First-principles data

According to r2SCAN, tetragonal Pd2PtAu (P4/mmm, tetragonal) (lattice parameters set to Pd2CoAu values) has a lowest optical phonon at the zone centre (negative if imaginary) of 83.59 cm⁻¹.

At the r2SCAN level, Na2SnBrI3 (I4mm) (at 1.5 GPa) shows a mean electron effective mass of 0.13 m_e.

According to HSE06, the point defect V_P in monoclinic Ca3Ga2P4 (C2/c, monoclinic) (8f site at (0.15, 0.09, 0.94)) (remark: further charges may be stable) has a transition level above valence band (+1/0) of 0.84 eV, a transition level below conduction band (+1/0) of 0.84 eV, a transition level above valence band (0/-1) of 0.90 eV and a transition level below conduction band (0/-1) of 0.79 eV.

At the r2SCAN+rVV10 level, CsGdZnSe3 (Cmcm) shows a Neel temperature of 3.8 K, a mean field temperature of 9.0 K, a Curie Weiss temperature of -8.9 K, a magnon bandwidth of 0.67 meV and a fastest magnon speed of 0.41 km/s.

At the r2SCAN with HSE06 band edges level, the point defect V_Ge in rhombohedral La2MgGeO6 (R-3, rhombohedral) (in the growth regime where the defect forms most readily) (remark: further charges may be stable) shows a formation energy with Fermi level in mid gap of 1.10 eV.

According to r2SCAN+rVV10 with HSE06 band edges, the point defect P_Zn in orthorhombic Sr2ZnP2 (Ibam, orthorhombic) (remark: further charges may be stable) has a zero phonon line (hole capture at charge 0) of 0.74 eV, a relaxation energy (hole capture at charge 0) of 0.50 eV, a mean phonon energy (hole capture at charge 0) of 28 meV and a classical barrier to nonradiative capture (hole capture at charge 0) of 0.03 eV.

At the r2SCAN level, tetragonal VFe4Pt5 (P4/mmm, tetragonal) shows a theoretical band gap of 0.00 eV.

At the r2SCAN level, monoclinic Ca6Ag2Sn7 (C2/m, monoclinic) shows a formation energy of -0.61 eV/atom.